Task: estimate the SevenNet-0 (machine-learned potential) result for Ti3Ru8Al (R3m).
Answer: volume of the unit cell (hexagonal axes) 552.7 Å³ and number of formula units Z 3

Task: estimate the SevenNet-0 (machine-learned potential) result for TaNbC2 (Imm2).
Answer: unit cell volume (8 atoms) 93.96 Å³